Calculated properties

When O9 Pd1 V3 (C2/c, no. 15) is calculated with r2SCAN, the single-crystal elastic constant C46 is 6.3 GPa.
When a stack of two Li₃TeO₃(OH) monolayers is calculated with r2SCAN+rVV10 (remark: this method failed a lab check: normal stiffness), the interlayer normal stiffness is 63.0 GPa/nm.
We ran r2SCAN on Fe8 Mn1 (I4/mmm, no. 139) and found that its ΔHf is 0.05 eV/atom.
When Hf3 P2 (Pnma, no. 62) is calculated with r2SCAN, the single-crystal elastic constant C11 is 270 GPa, the single-crystal elastic constant C12 is 119 GPa, the single-crystal elastic constant C13 is 90.1 GPa, the single-crystal elastic constant C22 is 230 GPa, the single-crystal elastic constant C23 is 129 GPa and the single-crystal elastic constant C33 is 257 GPa.